With DFT (LDA), we obtain for Sr₂IrH₅ (space group I4mm) a hole mass (harmonic mean over directions) of 1.100 m_e, a shear modulus (Hill average) of 31.22 GPa, a Young's modulus (Hill average) of 78.09 GPa, an elastic constant C11 of 85.08 GPa and an elastic constant C12 of 40.33 GPa.
Calculations on C₁₁H₁₂FAtN₄O₃ (space group P1) with TASK yield a hole mass (harmonic mean over directions) of 2.518 m_e.